Task: estimate the r2SCAN meta-GGA result for Pd$_6$AgSb (P4/mmm).
Answer: electrons per atom (filled shells, Sb 5p) 3.0 and band centre from the Fermi level (filled shells, Sb 5p) -4.89 eV

Q: What does r2SCAN+rVV10 give for Ba$_2$BiSb (Amm2)?
A: The electrons per atom (filled shells, Ba 5p) is 6.0, the band centre from the Fermi level (filled shells, Ba 5p) is -14.01 eV, the electrons per atom (filled shells, Bi 6s) is 1.8, the band centre from the Fermi level (filled shells, Bi 6s) is -10.30 eV, the electrons per atom (filled shells, Bi 6p) is 4.4 and the band centre from the Fermi level (filled shells, Bi 6p) is -1.76 eV.

Q: What does r2SCAN meta-GGA give for La$_2$RuSn$_4$ (Amm2)?
A: The electrons per atom (filled shells, Sn 5s) is 1.4, the band centre from the Fermi level (filled shells, Sn 5s) is -7.35 eV, the electrons per atom (filled shells, Sn 5p) is 2.6 and the band centre from the Fermi level (filled shells, Sn 5p) is -2.39 eV.

Q: What does r2SCAN+rVV10 give for Na$_2$Sn$_5$Br$_{12}$ (C2/m)?
A: The electrons per atom (filled shells, Sn 5s) is 1.9, the band centre from the valence band top (filled shells, Sn 5s) is -5.28 eV, the electrons per atom (filled shells, Sn 5p) is 1.5, the electrons per atom (filled shells, Br 4p) is 5.4 and the band centre from the valence band top (filled shells, Br 4p) is -2.45 eV.

Task: estimate the r2SCAN+rVV10 result for K$_2$MgBr$_6$ (C2/m).
Answer: electrons per atom (filled shells, K 3p) 6.0, band centre from the Fermi level (filled shells, K 3p) -12.66 eV, electrons per atom (filled shells, Br 4p) 5.5 and band centre from the Fermi level (filled shells, Br 4p) -2.17 eV

Q: What does r2SCAN meta-GGA give for SrGa$_2$P$_2$ (P2/m)?
A: The electrons per atom (filled shells, Ga 4s) is 1.1, the band centre from the valence band top (filled shells, Ga 4s) is -7.15 eV, the electrons per atom (filled shells, Ga 4p) is 1.9, the electrons per atom (filled shells, P 3p) is 4.1 and the band centre from the valence band top (filled shells, P 3p) is -3.20 eV.

Task: estimate the r2SCAN meta-GGA result for LaCu$_2$InGe (P4/nmm).
Answer: electrons per atom (filled shells, La 5d) 2.2, band centre from the Fermi level (filled shells, La 5d) -2.27 eV, electrons per atom (filled shells, La 4f) 0.2, band centre from the Fermi level (filled shells, La 4f) -1.75 eV, electrons per atom (filled shells, Cu 3d) 9.7 and band centre from the Fermi level (filled shells, Cu 3d) -3.18 eV

Task: estimate the r2SCAN meta-GGA result for V2CoNi (P4/mmm).
Answer: electrons per atom (filled shells, V 3d) 4.0, band centre from the Fermi level (filled shells, V 3d) -1.96 eV, electrons per atom (filled shells, Co 3d) 7.8, band centre from the Fermi level (filled shells, Co 3d) -2.30 eV, electrons per atom (filled shells, Ni 3d) 8.8 and band centre from the Fermi level (filled shells, Ni 3d) -2.53 eV

Q: What does r2SCAN meta-GGA give for Ba$_{11}$Bi$_9$O$_{30}$ (P-1)?
A: The electrons per atom (filled shells, Ba 5p) is 5.9, the band centre from the Fermi level (filled shells, Ba 5p) is -11.78 eV, the electrons per atom (filled shells, Bi 6s) is 1.3, the band centre from the Fermi level (filled shells, Bi 6s) is -9.03 eV, the electrons per atom (filled shells, Bi 6p) is 1.2 and the band centre from the Fermi level (filled shells, Bi 6p) is -4.58 eV.

Task: estimate the r2SCAN meta-GGA result for Bi24O33(AsO4)2 (P222).
Answer: electrons per atom (filled shells, As 4p) 1.2, band centre from the valence band top (filled shells, As 4p) -5.54 eV, electrons per atom (filled shells, O 2p) 5.0 and band centre from the valence band top (filled shells, O 2p) -3.13 eV

Task: estimate the r2SCAN+rVV10 result for C$_6$H$_5$ClN$_6$ (Pc).
Answer: electrons per atom (filled shells, C 2p) 2.3, band centre from the valence band top (filled shells, C 2p) -5.26 eV, electrons per atom (filled shells, H 1s) 0.6, band centre from the valence band top (filled shells, H 1s) -6.58 eV, electrons per atom (filled shells, N 2p) 3.5 and band centre from the valence band top (filled shells, N 2p) -4.13 eV

Task: estimate the r2SCAN+rVV10 result for C$_{28}$H$_{22}$N$_4$ (P-1).
Answer: electrons per atom (filled shells, C 2p) 2.8, band centre from the valence band top (filled shells, C 2p) -5.52 eV, electrons per atom (filled shells, H 1s) 0.7, band centre from the valence band top (filled shells, H 1s) -6.34 eV, electrons per atom (filled shells, N 2p) 2.9 and band centre from the valence band top (filled shells, N 2p) -5.20 eV